r2SCAN+D4 gives Cl2O4 (space group P21/m) a net moment per formula unit of 0.00 μB.

r2SCAN predicts that CsHgScSe<sub>3</sub> (space group Cmcm, #63) has a net moment per formula unit of 0.00 μB.

r2SCAN+rVV10 predicts that YbGeTe3 (space group P-31m) has a net moment per formula unit of 0.00 μB.

PBEsol gives NbFeCoSi (space group F-43m, #216) (remark: another spin order may be lower) a net moment per formula unit of 1.96 μB.